Within DD-r²SCANH with spin-orbit coupling, Tl2SiS4 (space group P-1) is found to have an E_g^dir − E_g (DD-r2SCANH) of 0.15 eV.
Within DD-r²SCANH with spin-orbit coupling, m-GaTe is found to have an E_g^dir − E_g (DD-r2SCANH) of 0.03 eV.
Within DD-r²SCANH with spin-orbit coupling, Li2HgTe2 (space group Fdd2) is found to have an E_g^dir − E_g (DD-r2SCANH) of 0.00 eV.